Simulation summary

Calculations on CuMgF6 (R-3, rhombohedral) with r²SCAN yield an absolute value of the nuclear quadrupole coupling constant of magnesium of 7.34 MHz, a position of the highest-frequency peak in the magnesium NQR spectrum of 2.20 MHz, a Vzz(F) of 25.0 ×10²¹ V/m² and a F quadrupolar asymmetry parameter ηQ of 0.14.

With r²SCAN, we obtain for Nb4AlGeC2 (P-6m2, hexagonal) an absolute value of the nuclear quadrupole coupling constant of germanium of 71.5 MHz, a position of the highest-frequency peak in the germanium NQR spectrum of 11.9 MHz and a Vzz(C) of -0.03 ×10²¹ V/m².

Calculations on TiAuZnSn (Pmmm, orthorhombic) with optB86b-vdW yield a DOS within ~0.2 eV of EF of 0.472 states/eV per atom and an average Fermi velocity of 4.523 10⁵ m/s.

Calculations on CeY2NpO8 (Pmmm, orthorhombic) with r2SCAN+U yield a ΔHf of -3.59 eV atom⁻¹.

Calculations on BaMg2Si2 (P4/nmm, tetragonal) with r²SCAN yield an unscreened free-carrier plasma energy ħω_p of 3.13 eV, a minimum unscreened plasma energy over polarizations of 0.70 eV, an energy of the lowest plasmon mode of 12.05 eV, an αs (opaque sample) of 55 %, a T_vis of a 10 nm film of 26 % and a spectral extent of optical hyperbolicity of 0.19 eV.

Calculations on SrIrIn (Pnma, orthorhombic) with r²SCAN yield a real permittivity ε′ at 633 nm of -2.2 and an imaginary part of the dielectric function at 633 nm of 23.

Calculations on CaPtH2 (R-3m, rhombohedral) with DSH yield a calculated energy gap of 1.55 eV.

With r2SCAN+rVV10, we obtain for a film of Al(001) on tugarinovite-type MoO2(100) an equilibrium interface separation deq of 1.37 Å.

With PET-MAD, on structures that it relaxed and DFT didn't, we obtain for epsilon1-tricopper germanide(001) surface (remark: on (001), S next to Cu and Ge, H to Cu) a co-adsorption energy of neighbouring H2S fragments from a machine-learning interatomic potential at its own optimised geometries of -0.98 eV.

With r²SCAN, we obtain for K2InSb(100) surface (Cmcm, orthorhombic) (remark: perhaps lowered by a distortion) a surface energy per unit area of 0.08 J m-2.

Calculations on CaLa2Ir (R-3m, rhombohedral) with r²SCAN yield a lattice parameter a of 4.184 Å, a unit-cell parameter c of 30.16 Å, a D_calc of 5.557 g/cm^3 and a mean distance to the closest neighbouring atom of 3.192 Å.

Calculations on HfSnO4 (I-4m2, tetragonal) (at 300 K) with r²SCAN yield a cutoff frequency for 50% of the phonon heat transport in 100 nm grains of 102 cm-1 and a cutoff frequency for 90% of the phonon heat transport in 100 nm grains of 272 cm-1.

Calculations on LaPdAl4Ge2 (R-3m, rhombohedral) with r²SCAN (remark: metallic, and in good metals electrons carry most of the heat) yield a Pugh's ratio B/G of 1.73, a speed of sound (longitudinal) of 5.55 km/s, a transverse wave speed cT of 3.17 km/s, a mean acoustic wave velocity of 3.52 km/s, a TD of 384 K and a minimum lattice thermal conductivity κ_min of 0.89 W/(m·K).

With r²SCAN, we obtain for a self-trapped hole (STH) in Ca4Nb2O9 (P21/c, monoclinic) a self-trapping energy EST of 1.05 eV, an energy level above the valence band maximum of 2.44 eV and a distortion energy E_dist of 1.39 eV.

With r²SCAN, we obtain for PbZr3O8 (I-42m, tetragonal) a Vzz(Pb) of 17.9 ×10²¹ V/m² and a Pb quadrupolar asymmetry parameter ηQ of 0.00.

Calculations on brownmillerite Sr2Fe2O5 (Ima2, orthorhombic) with r2SCAN+U and HSE06 yield an elastic constant C44 of 52.0 GPa, an elastic constant C55 of 62.6 GPa and an elastic constant C66 of 67.7 GPa.

With MEAM (force field), we obtain for Cr3Ni5 (Cmmm, orthorhombic) an isotropic shear modulus μ (Hill approximation) of 70.45 GPa, a Hill-averaged Young's modulus of 187.9 GPa, a Poisson's ratio (Hill) of 0.334, an aggregate compressional wave velocity VP of 5.837 km/s, a polycrystalline shear wave velocity of 2.917 km/s and a Debye temperature from elastic constants of 434.6 K.

Calculations on CaPtAu2Ga4 (R-3m, rhombohedral) with r²SCAN yield a Fermi-level DOS projected onto Ca 3d orbitals (per eV per Ca atom) of 0.31, a Fermi-level DOS projected onto Pt 5d orbitals (per eV per Pt atom) of 0.20, a Fermi-level DOS projected onto Au 5d orbitals (per eV per Au atom) of 0.094, a Fermi-level DOS projected onto Ga 4s orbitals (per eV per Ga atom) of 0.086 and a Fermi-level DOS projected onto Ga 4p orbitals (per eV per Ga atom) of 0.38.

Calculations on ZrFePd2 (I4/mmm, tetragonal) with GGA-PBEsol yield an atomic volume of 15.2 Å3/atom.

With r²SCAN, we obtain for CaMg14Zr (P-6m2, hexagonal) a ΔHf of 0.04 eV atom⁻¹.

Calculations on Ca2AuBi (P4/mmm, tetragonal) with r2SCAN+rVV10 yield an absorptive part of the interband relative permittivity at 3 eV of 6.8 and an absorptive part of the interband relative permittivity at 5 eV of 5.6.

Calculations on PuBr3-type dysprosium trichloride with r2SCAN+rVV10 yield a Dy rms displacement from equilibrium along a, ⟨u_a²⟩^(1/2), at 298 K of 0.080 Å, a b-axis RMS displacement of Dy at 298 K of 0.127 Å, a r.m.s. amplitude of thermal vibration of Dy along the c-axis at T = 298 K of 0.096 Å, a Cl rms displacement from equilibrium along a, ⟨u_a²⟩^(1/2), at 298 K of 0.106 Å, a b-axis RMS displacement of Cl at 298 K of 0.120 Å and a r.m.s. amplitude of thermal vibration of Cl along the c-axis at T = 298 K of 0.107 Å.

Calculations on Mg3CdPbSeTe4 (Cm, monoclinic) with r²SCAN yield a directionally averaged hole effective mass (harmonic mean) of 1.567 m_0, an isotropic shear modulus μ (Hill approximation) of 4.34 GPa, a Hill-averaged Young's modulus of 12.52 GPa, a Poisson's ratio (Hill) of 0.443 and an aggregate compressional wave velocity VP of 3.008 km/s.

Calculations on V5GaSi2 (I4/mcm, tetragonal) with r²SCAN yield an average QTAIM charge of V of 0.73 e, an average QTAIM charge of Ga of -1.13 e and an average QTAIM charge of Si of -1.25 e.